B32 CdLi by r2SCAN -> free-carrier plasma frequency 7.50 eV, rms Fermi velocity ⟨v_F²⟩^(1/2) 11.3 ×10⁵ m/s, ρ<sub>0</sub> × λ 10.1 ×10⁻¹⁶ Ω m²
BrEu<sub>2</sub>O<sub>2</sub> (space group #12) by r2SCAN -> free-carrier plasma frequency 0.40 eV, rms Fermi velocity ⟨v_F²⟩^(1/2) 0.28 ×10⁵ m/s, ρ<sub>0</sub> × λ 97.2 ×10⁻¹⁶ Ω m², minimum plasma frequency 0.23 eV, max. plasma freq. 0.55 eV, best-axis ρλ 57.0 ×10⁻¹⁶ Ω m²
CaGe<sub>2</sub>LaPd (space group #12) by r2SCAN -> free-carrier plasma frequency 2.34 eV, rms Fermi velocity ⟨v_F²⟩^(1/2) 3.46 ×10⁵ m/s, ρ<sub>0</sub> × λ 34.1 ×10⁻¹⁶ Ω m², minimum plasma frequency 1.65 eV, max. plasma freq. 2.90 eV, best-axis ρλ 26.3 ×10⁻¹⁶ Ω m²
La2MgRh4Si3 (space group P-4m2) by r2SCAN -> free-carrier plasma frequency 3.58 eV, rms Fermi velocity ⟨v_F²⟩^(1/2) 3.40 ×10⁵ m/s, ρ<sub>0</sub> × λ 15.0 ×10⁻¹⁶ Ω m², minimum plasma frequency 2.76 eV, max. plasma freq. 3.92 eV, best-axis ρλ 12.6 ×10⁻¹⁶ Ω m²
FPRuSr (space group #129) by r2SCAN -> free-carrier plasma frequency 2.58 eV, rms Fermi velocity ⟨v_F²⟩^(1/2) 4.47 ×10⁵ m/s, ρ<sub>0</sub> × λ 38.6 ×10⁻¹⁶ Ω m², minimum plasma frequency 0.13 eV, max. plasma freq. 3.16 eV, best-axis ρλ 25.8 ×10⁻¹⁶ Ω m²
PuNi3-type Ir<sub>3</sub>Y by r2SCAN -> free-carrier plasma frequency 3.12 eV, rms Fermi velocity ⟨v_F²⟩^(1/2) 2.67 ×10⁵ m/s, ρ<sub>0</sub> × λ 14.7 ×10⁻¹⁶ Ω m², minimum plasma frequency 2.97 eV, max. plasma freq. 3.39 eV, best-axis ρλ 13.3 ×10⁻¹⁶ Ω m²
Hf<sub>5</sub>Si<sub>3</sub> (space group #140) by r2SCAN -> free-carrier plasma frequency 2.47 eV, rms Fermi velocity ⟨v_F²⟩^(1/2) 2.06 ×10⁵ m/s, ρ<sub>0</sub> × λ 18.1 ×10⁻¹⁶ Ω m², minimum plasma frequency 2.10 eV, max. plasma freq. 2.63 eV, best-axis ρλ 16.8 ×10⁻¹⁶ Ω m²
Co<sub>6</sub>TeY<sub>12</sub> (space group #204) by r2SCAN -> free-carrier plasma frequency 1.30 eV, rms Fermi velocity ⟨v_F²⟩^(1/2) 1.70 ×10⁵ m/s, ρ<sub>0</sub> × λ 54.0 ×10⁻¹⁶ Ω m², transport spin polarization 80 %
Ge<sub>6</sub>Mg<sub>4</sub>Rh<sub>7</sub> (space group #229) by r2SCAN -> free-carrier plasma frequency 3.39 eV, rms Fermi velocity ⟨v_F²⟩^(1/2) 4.08 ×10⁵ m/s, ρ<sub>0</sub> × λ 18.2 ×10⁻¹⁶ Ω m²
IrRuW<sub>2</sub> (space group #51) by r2SCAN -> free-carrier plasma frequency 7.27 eV, rms Fermi velocity ⟨v_F²⟩^(1/2) 6.42 ×10⁵ m/s, ρ<sub>0</sub> × λ 6.38 ×10⁻¹⁶ Ω m², minimum plasma frequency 6.64 eV, max. plasma freq. 7.95 eV, best-axis ρλ 5.27 ×10⁻¹⁶ Ω m²
Pd<sub>15</sub>Sn<sub>4</sub>Y (space group #123) by r2SCAN -> free-carrier plasma frequency 2.15 eV, rms Fermi velocity ⟨v_F²⟩^(1/2) 4.99 ×10⁵ m/s, ρ<sub>0</sub> × λ 54.3 ×10⁻¹⁶ Ω m², minimum plasma frequency 1.57 eV, max. plasma freq. 2.40 eV, best-axis ρλ 44.4 ×10⁻¹⁶ Ω m²
Tm2Te5 (space group Cmcm) by r2SCAN+rVV10 -> free-carrier plasma frequency 5.71 eV, rms Fermi velocity ⟨v_F²⟩^(1/2) 15.1 ×10⁵ m/s, ρ<sub>0</sub> × λ 23.0 ×10⁻¹⁶ Ω m², minimum plasma frequency 0.16 eV, max. plasma freq. 7.03 eV, best-axis ρλ 15.2 ×10⁻¹⁶ Ω m²
GaPt<sub>2</sub>Sn (space group #11) by r2SCAN -> free-carrier plasma frequency 6.55 eV, rms Fermi velocity ⟨v_F²⟩^(1/2) 9.90 ×10⁵ m/s, ρ<sub>0</sub> × λ 11.8 ×10⁻¹⁶ Ω m², minimum plasma frequency 5.43 eV, max. plasma freq. 7.56 eV, best-axis ρλ 9.09 ×10⁻¹⁶ Ω m²
Fe2Rh4ZnGa (space group P4/mmm) by r2SCAN -> free-carrier plasma frequency 4.28 eV, rms Fermi velocity ⟨v_F²⟩^(1/2) 9.59 ×10⁵ m/s, ρ<sub>0</sub> × λ 27.4 ×10⁻¹⁶ Ω m², minimum plasma frequency 4.26 eV, max. plasma freq. 4.31 eV, best-axis ρλ 27.1 ×10⁻¹⁶ Ω m²
AuCu3-type Pt<sub>3</sub>Y by r2SCAN -> free-carrier plasma frequency 5.00 eV, rms Fermi velocity ⟨v_F²⟩^(1/2) 4.75 ×10⁵ m/s, ρ<sub>0</sub> × λ 10.9 ×10⁻¹⁶ Ω m²
NpRb<sub>3</sub>Se<sub>6</sub>V<sub>2</sub> (space group #12) by r2SCAN+rVV10 -> free-carrier plasma frequency 0.37 eV, rms Fermi velocity ⟨v_F²⟩^(1/2) 0.50 ×10⁵ m/s, ρ<sub>0</sub> × λ 188 ×10⁻¹⁶ Ω m², minimum plasma frequency 0.30 eV, max. plasma freq. 0.41 eV, best-axis ρλ 152 ×10⁻¹⁶ Ω m²